Calculated properties

formula; space group; method; result
Ag2NaGeF8; P2/m, no. 10; r2SCAN+rVV10; "fluorine 2p occupation number per atom 5.6; centroid of the occupied F 2p PDOS (E_VBM = 0) -4.09 eV"
CuSeO3·2H2O; P2_12_12_1, no. 19; r2SCAN and HSE06; "max. longitudinal piezo coefficient e 0.10 C m⁻²; longitudinal d_max 1.6 pC/N; maximum shear piezoelectric coefficient d 7.3 pC/N; magnitude of the piezoelectric charge constant under hydrostatic pressure 0.0 pC/N; effective g33 along the optimum direction 32.9 mV m/N; largest electromechanical coupling k_t² 0.3 %"
AlCaSr2; P4mm, no. 99; DFT (r2SCAN); bulk modulus 20 GPa
Al2Li2SeS3; C2, no. 5; DFT (r2SCAN); "hole effective mass at 17° from the a axis 0.98 m_e; effective mass of holes in the b direction 4.4 m_e; hole effective mass at 17° from the normal to the ab plane 4.6 m_e"